formula  space group  theory  result
Na2Sb2SeS3  No. 6  HSE06  volume of the unit cell 193.1 Å³; number of formula units Z 1
MoTiGe4  No. 65  LAK  volume of the conventional unit cell 190.4 Å³; number of formula units Z 2